formula, space group, case, method, remark, result
tetragonal CaNi4Si2, "I4/mcm, tetragonal", -, r2SCAN, -, states at the Fermi level per eV per atom of its element (Ca 3d) 0.21; states at the Fermi level per eV per atom of its element (Ni 3d) 0.46; states at the Fermi level per eV per atom of its element (Si 3p) 0.31
monoclinic HfO7Si2V, "C2, monoclinic", -, r2SCAN+U and HSE06, -, elastic constant (C46) 19.9 GPa
tetragonal ordered Mg0.5Cd0.25Zn0.25S(1 0 1) slab, "I-42m, tetragonal", "half a layer of Mg termination above S, from the bulk band edges", HSE06, -, surface ionization energy 6.6 eV
orthorhombic Al2CoGa, "Cmcm, orthorhombic", -, r2SCAN, -, interband ε2 (3 eV) 31; interband ε2 (5 eV) 10
orthorhombic N5O2Sc7, "Immm, orthorhombic", -, r2SCAN, -, contrast of the reflectance between polarisations at 633 nm 8 points; mean ε2 of the transitions between bands from 800 to 2500 nm 1.5; mean absorption of a small sphere in water from 700 to 1350 nm 39.3 μm² per μm³; mean absorption of a small sphere in water from 400 to 700 nm 6.2 μm² per μm³
Sr2YMn3O8, P4/mmm, -, r2SCAN+U, -, "rms displacement at 298 K (Sr, c) 0.083 Å; rms displacement at 298 K (Sr, perpendicular to c) 0.082 Å; rms displacement at 298 K (Y, c) 0.075 Å; rms displacement at 298 K (Y, perpendicular to c) 0.063 Å; rms displacement at 298 K (Mn, c) 0.064 Å; rms displacement at 298 K (Mn, perpendicular to c) 0.058 Å"
trigonal AgCl6TcTl, "P-31c, trigonal", -, r2SCAN+rVV10, -, distance to the next valence band of its spin 0.00 eV
amorphous Ge60Bi34Si6 oxide, -, -, r2SCAN with HSE06's shift, a learned potential made the glass, theoretical Tauc gap 4.253 eV; refractive index at 633 nm 1.962
CaMgIr2Ga2, P-3m1, -, r2SCAN, -, plasma frequency 4.53 eV; rms Fermi velocity 6.84 ×10⁵ m/s; resistivity times mean free path 16.8 ×10⁻¹⁶ Ω m²; lowest plasma frequency 2.41 eV; highest plasma frequency 5.28 eV; resistivity times mean free path along best axis 12.6 ×10⁻¹⁶ Ω m²
monoclinic Mn2Se6Ta, "C2/m, monoclinic", -, r2SCAN+rVV10, -, states at Fermi level with spin-orbit coupling 0.35 per eV per atom
L12 Ni3Pd, "Pm-3m, cubic", -, EAM (force field), -, longitudinal speed of sound in a polycrystal 4.964 km/s; transverse speed of sound in a polycrystal 2.532 km/s; elastic Debye temperature 368.8 K
scheelite-type F4SrZn, -, -, r2SCAN, -, energy above hull 17 meV/atom; cohesive energy 4.53 eV/atom; density 4.41 g/cm³
tetragonal CoTa2, "I4/mcm, tetragonal", -2% (110) biaxial strain, PET-MAD-S 1.6 (machine-learned potential), -, "energy relative to the unstrained cell 10.59 meV/atom; mean in-plane stress, positive in tension -5.611 GPa"
orthorhombic Al4HfPd2Sc, "Amm2, orthorhombic", -, r2SCAN, -, interband ε2 (0.5 eV) 26; interband ε2 (0.75 eV) 24; interband ε2 (1 eV) 36; interband ε2 (1.25 eV) 38; interband ε2 (1.5 eV) 29; interband ε2 (2 eV) 20
2H-aluminum nitride, -, C-Zn pair (C_N–Zn_Al), HSE06, -, binding energy (positive if they attract) (Fermi level at mid-gap) -0.55 eV; binding energy (positive if they attract) (Fermi level at the conduction band's bottom) -0.70 eV; binding energy (positive if they attract) (between neutral defects) 1.13 eV
rhombohedral K2O12RuW3, "R-3m, rhombohedral", -, r2SCAN, -, "sizes of spin moments (with spin-orbit coupling, Ru) 1.11 μB"
cubic Cl6CoCs2Rb, "Fm-3m, cubic", -, r2SCAN+U+rVV10, -, mean Bader basin volume (Cs) 39.2 Å³; mean Bader basin volume (Rb) 24.7 Å³; mean Bader basin volume (Co) 8.6 Å³; mean Bader basin volume (Cl) 30.8 Å³
monoclinic ordered Rb0.5Li0.5HBrCl, "C2, monoclinic", uniaxial [010] strain of +1.2%, HSE06, -, volume 27 Å³ per atom
orthorhombic AsHfMn, "Pnma, orthorhombic", -, r2SCAN, -, magnetic moment 0.0 μB per atom
C20H16, P-1, at 4.5 GPa, HISS, -, theoretical smallest direct gap 3.832 eV; hole mass (harmonic mean over directions) 2.091 m_e
tetragonal Te2Y, "P4/nmm, tetragonal", -, HSE06, -, theoretical band gap 0.0 eV
RbI(100)/Mg3P2(100) interface, -, -, r2SCAN+rVV10 with HSE06 band edges, -, valence offset (film less substrate) -1.55 eV; conduction offset (film less substrate) 0.82 eV
LaCd(111) grown on Nb2GaC(0001), -, -, r2SCAN+rVV10, -, work of separation 2.90 J/m²; shortest distance across 2.93 Å; contact potential -1.10 eV
La(CN2)Cl, P21/m, -, r2SCAN, -, mean on site force constant (La) 138 N/m; mean on site force constant (C) 873 N/m; mean on site force constant (N) 490 N/m; mean on site force constant (Cl) 65 N/m
trigonal H6InKRu, "P312, trigonal", -, r2SCAN, -, volume 13 Å³ per atom
trigonal CaCoNpO6, "P-31c, trigonal", -, r2SCAN+U, -, nearest neighbours (Co–O) 1.91 Å; nearest neighbours (Np–O) 2.01 Å; nearest neighbours (Ca–O) 2.36 Å
tetragonal CsF13Sb4, "I-4, tetragonal", -, r2SCAN, -, distance to the next valence band 0.20 eV
hexagonal Li2Pt, "P6/mmm, hexagonal", -, r2SCAN, -, interband ε2 (0.5 eV) 2.8; interband ε2 (0.75 eV) 3.8; interband ε2 (1 eV) 7.3; interband ε2 (1.25 eV) 9.2; interband ε2 (1.5 eV) 12; interband ε2 (2 eV) 9.4
triclinic C18H22Cl4N6O4Pt, "P-1, triclinic", -, r2SCAN+rVV10, -, nearest neighbours (H–Cl) 2.30 Å; nearest neighbours (Pt–Cl) 2.33 Å
tetragonal PRuSr, "P4/nmm, tetragonal", -, r2SCAN+rVV10, -, bulk modulus 47 GPa
monoclinic C7Y4, "P21/c, monoclinic", -, r2SCAN+SOC, "The undoped crystal's own electrons and holes change the coefficient by 10 μV/K or more up to 10¹⁹ per cm³ at 900 K, and the second set's often at heavier doping and lower temperature too. Those values hang on the gap, and on giving electrons and holes the same relaxation time. r2SCAN usually makes a gap too narrow. HSE06 gives these bands a gap of 1.19 eV", undoped conductivity over relaxation time (600 K) 0.0021 ×10¹⁸ per Ω m s; undoped conductivity over relaxation time (900 K) 0.058 ×10¹⁸ per Ω m s
triclinic NiPt, "P1, triclinic", -, r2SCAN, -, elastic constant (C45) -17.8 GPa; elastic constant (C46) -15.7 GPa; elastic constant (C56) 2.4 GPa